First-principles data

Task: estimate the hybrid DFT (HSE06) result for Va(In) in monoclinic IGZO (No. 10) (ordered alloy phase) (remark: the host may rearrange around v_In(0)).
Answer: metastable (0/1−) level relative to the valence band maximum 1.49 eV and metastable (0/1−) level's depth below the conduction band minimum 1.49 eV

Q: What does DFT (r2SCAN) give for the Y(Hf)–Sc(Hf) center in ferroelectric orthorhombic hafnia?
A: The metastable (1−/2−) level relative to the valence band maximum is 0.32 eV.